Simulation summary

YNiRhGa2 (P4/nmm)
functional: r²SCAN
energy above the convex hull: 2 meV atom⁻¹
cohesive energy per atom: 4.74 eV per atom
N(E_F): 0.49 per eV per atom
band value of the electronic specific heat coefficient: 5.85 mJ/(mol K²)
calculated density: 7.74 g/cm3

(110) intermetallic Sc8FeCu2 surface (C2/m), d_slab = 4.5 Å
functional: PBEsol+DMFT
Sommerfeld coefficient: 27.10 mJ/(mol K²)

titanium molybdenum carbide (Ti2Mo2C3) (I4/mmm)
functional: PBEsol+DMFT
Sommerfeld coefficient: 9.814 mJ/(mol K²)

Ti2VO4 (C2/m)
functional: r2SCAN+U, quasi-harmonic to first order, at constant pressure, with the electrons' part, if any
isobaric heat capacity Cp at 300 K from r2SCAN with a Hubbard U correction: 134.4 J/(mol K)

RbBiO2 (C2/c)
functional: r²SCAN
vibrational entropy at 50 K: 24.0 J/(mol K)
vibrational entropy at 100 K: 55.2 J/(mol K)
vibrational entropy at 200 K: 101.6 J/(mol K)
vibrational entropy at 298 K: 134.8 J/(mol K)
vibrational entropy at 600 K: 199.6 J/(mol K)
vibrational entropy at 1000 K: 249.2 J/(mol K)

Ba2Zn2AsPO (Cm)
functional: r²SCAN
Cv (T = 50 K): 60.9 J/(mol K)
Cv (T = 100 K): 114.8 J/(mol K)
Cv (T = 200 K): 153.3 J/(mol K)
Cv (T = 298 K): 163.8 J/(mol K)
Cv (T = 600 K): 171.5 J/(mol K)
Cv (T = 1000 K): 173.6 J/(mol K)

intermetallic WRuCoAl (Pmmm)
functional: PBEsol+DMFT
Sommerfeld coefficient: 27.944 mJ/(mol K²)

intermetallic CuInGa2 (Cmcm)
functional: r²SCAN
energy above the convex hull: 95 meV atom⁻¹
cohesive energy per atom: 2.97 eV per atom
N(E_F): 0.37 per eV per atom
band value of the electronic specific heat coefficient: 3.52 mJ/(mol K²)
calculated density: 7.52 g/cm3

4H-copper (Cu)
functional: PET-OMAD-S (machine-learned potential)
S_298.15: 31.99 J/(mol K)
experimental value: Cu (native copper, Fm-3m): standard entropy 33.15 J/(mol K) (298 K)

intermetallic W2Ir3Co3 (Pm)
functional: PBEsol+DMFT
Sommerfeld coefficient: 26.800 mJ/(mol K²)

barium platinum zinc germanide (Ba2PtZn3Ge4) (P-4m2)
functional: r²SCAN
energy above the convex hull: 73 meV atom⁻¹
cohesive energy per atom: 3.46 eV per atom
N(E_F): 0.34 per eV per atom
band value of the electronic specific heat coefficient: 8.0 mJ/(mol K²)
calculated density: 7.39 g/cm3
formation energy with SOC: -0.482 eV per atom

intermetallic Ca5In (P4/mmm)
functional: r²SCAN
energy above the convex hull: 59 meV atom⁻¹
cohesive energy per atom: 2.34 eV per atom
N(E_F): 0.72 per eV per atom
band value of the electronic specific heat coefficient: 10.14 mJ/(mol K²)
calculated density: 2.29 g/cm3